Computed values

PET-OMat-S (machine-learned potential) run on Mg5SSe4 (Immm, No. 71), +3.6% uniaxial strain along [010] finished: volume per atom = 20.7 A^3/atom
r²SCAN run on Sr2Pd5Sb2 (P4/mmm, No. 123) finished: Vzz at the Sb nucleus = 19.1 ×10²¹ V/m², η of the EFG at Sb = 0.00, magnitude of e²qQ/h at the Sb site = 250 MHz, highest NQR transition frequency for Sb = 75.1 MHz